Simulation summary

montroydite (mercury(II) oxide) (Pnma)
functional: r2SCAN+D4
unit cell volume (Z = 4): 130.7 Å³

monoclinic RuAsSe (P21)
functional: r2SCAN+rVV10
unit cell volume (Z = 4): 210.7 Å³
volume per atom: 17.56 Å³

cubic SrCaTiNbO6 (F-43m)
functional: r2SCAN+rVV10
unit cell volume: 489.6 Å³
number of atoms in the cell: 40

ScPtCu2 (I4/mmm)
functional: r2SCAN meta-GGA
unit cell volume (8 atoms): 115.3 Å³
volume per atom: 14.41 Å³